Calculated properties

| formula | functional | rms displacement along one axis at 298 K (Si) [Å] | rms displacement along one axis at 298 K (N) [Å] |
|---|---|---|---|
| γ-trisilicon tetranitride | r2SCAN meta-GGA | 0.045 | 0.049 |